Calculations on MnRuSn₄ [I4/mcm] with r2SCAN meta-GGA yield a plasma frequency of 1.59 eV, a rms Fermi velocity of 4.18 ×10⁵ m/s, a resistivity times mean free path of 96.6 ×10⁻¹⁶ Ω m², a lowest plasma frequency of 1.39 eV, a highest plasma frequency of 1.93 eV and a resistivity times mean free path along best axis of 67.5 ×10⁻¹⁶ Ω m².
With r2SCAN meta-GGA, we obtain for Ba₃Pt₈Sn [R3m] a plasma frequency of 3.03 eV, a rms Fermi velocity of 3.73 ×10⁵ m/s, a resistivity times mean free path of 22.2 ×10⁻¹⁶ Ω m², a lowest plasma frequency of 2.58 eV, a highest plasma frequency of 3.23 eV and a resistivity times mean free path along best axis of 19.7 ×10⁻¹⁶ Ω m².
Calculations on AuH₅K₇ [Cmcm] with r2SCAN+rVV10 yield a plasma frequency of 1.75 eV, a rms Fermi velocity of 3.13 ×10⁵ m/s, a resistivity times mean free path of 54.6 ×10⁻¹⁶ Ω m², a lowest plasma frequency of 0.48 eV, a highest plasma frequency of 2.23 eV and a resistivity times mean free path along best axis of 31.6 ×10⁻¹⁶ Ω m².
With r2SCAN meta-GGA, we obtain for Ca₂GePd₃Si₄ [P4̄m2] a plasma frequency of 4.53 eV, a rms Fermi velocity of 6.59 ×10⁵ m/s, a resistivity times mean free path of 17.2 ×10⁻¹⁶ Ω m², a lowest plasma frequency of 2.80 eV, a highest plasma frequency of 5.18 eV and a resistivity times mean free path along best axis of 13.5 ×10⁻¹⁶ Ω m².